Computed values

HfNSnZr (P-6m2, no. 187)
functional: r²SCAN
σ_abs/V for a small spherical nanoparticle in water at λ = 400–700 nm: 15 μm²/μm³
σ_abs/V for a small spherical nanoparticle in water at λ = 700–1350 nm: 5.5 μm²/μm³

B₂CrMn (Amm2, no. 38)
functional: r²SCAN
plasma energy ħω_p: 2.20 eV
Fermi-surface rms average of v_F: 2.30 ×10⁵ m/s
product of electrical resistivity ρ and carrier mean free path λ: 25.4 ×10⁻¹⁶ Ω m²
minimum unscreened plasma frequency: 2.16 eV
max. plasma freq.: 2.23 eV
resistivity–mean free path product along the best axis: 24.8 ×10⁻¹⁶ Ω m²

FeOsTe₄ (P2/m, no. 10)
functional: r²SCAN
distance to the convex hull: 23 meV/atom
E_coh per atom: 3.74 eV/atom
crystallographic density D_x: 9.39 g/cc
energy of formation including the spin-orbit interaction: -0.083 eV/atom

AsInS₃Se (P1, no. 1)
functional: rSCAN
hole conductivity effective mass (directional harmonic mean): 0.955 m0

MgN₂Si (P4₁2₁2, no. 92)
functional: r²SCAN
E_f: -1.35 eV/atom

CdCs₂Se₄Si (Fddd, no. 70)
functional: r2SCAN+rVV10
crystallographic density D_x: 4.34 g/cc
E_coh per atom: 3.36 eV/atom

BaSrGa3 (Cmcm)
functional: r²SCAN
unscreened free-electron (Drude) plasma energy: 2.20 eV
minimum unscreened plasma energy over polarizations: 0.83 eV
energy of the lowest plasmon mode: 10.52 eV
Q_LSP (−ε′/ε″) at 633 nm: 0.09
solar energy absorption of an opaque layer: 52 %
fraction of daylight transmitted by a 10-nm-thick film: 38 %

B₆Ni₁₂Y (R-3m, no. 166)
functional: r²SCAN
volume per atom: 9.9 Å³ per atom